First-principles data

## TaV6Sn2Ge4 (P6/mmm)
r²SCAN results
density: 8.15 g/cm³
cohesive energy: 4.75 eV/atom
states at Fermi level: 0.572 per eV per atom

## NiAs-type titanium(II) telluride
r2SCAN+rVV10 results
density: 6.92 g/cm³
cohesive energy: 4.42 eV/atom

## Ba2Fe2O5 (I4/mmm)
r2SCAN+rVV10 results
density: 6.02 g/cm³
cohesive energy: 5.50 eV/atom

## CaAlAcO₄ (I4mm, tetragonal)
r²SCAN results
density: 6.66 g/cm³
energy above competing phases: 58 meV/atom

## LiAl₂H (P4/nmm, tetragonal)
r²SCAN results
density: 2.00 g/cm³
cohesive energy: 2.87 eV/atom
states at Fermi level: 0.223 per eV per atom

## Y₃Cu₃Sb₄ (I-43d, cubic)
PBE results
density: 7.08 g/cm³
energy above competing phases: -19 meV/atom
cohesive energy: 4.13 eV/atom

## caesium nitrite (Cm, monoclinic)
r2SCAN+rVV10 results
density: 3.31 g/cm³
cohesive energy: 3.84 eV/atom
experiment: CsNO2 (cubic, Pm-3m): density 3.5 g/cm³

## barium tellurite (P2₁/m, monoclinic)
r²SCAN results
density: 5.54 g/cm³
energy above competing phases: -27 meV/atom
cohesive energy: 4.66 eV/atom

## Ce₃Ni₂Ge₂N₃ (I4/mmm, tetragonal)
r²SCAN results
density: 7.70 g/cm³
energy above competing phases: 13 meV/atom
cohesive energy: 5.45 eV/atom
states at Fermi level: 0.76 per eV per atom

## Ta₂RuOsP₂ (Pmc2₁, orthorhombic)
r²SCAN results
density: 14.07 g/cm³
energy above competing phases: 29 meV/atom
cohesive energy: 6.92 eV/atom
states at Fermi level: 0.21 per eV per atom

## GdCuZn₂P₃ (P6₃/mmc, hexagonal)
r²SCAN results
density: 5.57 g/cm³
energy above competing phases: 118 meV/atom
cohesive energy: 3.61 eV/atom
states at Fermi level: 0.18 per eV per atom

## Ti₂MoAl (Fm-3m, cubic)
r²SCAN results
density: 5.72 g/cm³
cohesive energy: 5.00 eV/atom
states at Fermi level: 0.736 per eV per atom

## LiCaVO₄ (Ima2, orthorhombic)
r²SCAN results
density: 3.16 g/cm³
energy above competing phases: 40 meV/atom
cohesive energy: 5.67 eV/atom

## LaVF6 (R-3)
r2SCAN+rVV10 results
density: 5.37 g/cm³
energy above competing phases: 52 meV/atom
cohesive energy: 5.69 eV/atom

## Y2Co3Ge5 (Ibam)
r²SCAN results
density: 7.40 g/cm³
energy above competing phases: 0 meV/atom
cohesive energy: 4.71 eV/atom
states at Fermi level: 0.47 per eV per atom

## KNaC₆Cl (R3m, rhombohedral)
r2SCAN+rVV10 results
density: 2.16 g/cm³
energy above competing phases: 21 meV/atom
cohesive energy: 6.01 eV/atom
states at Fermi level: 0.22 per eV per atom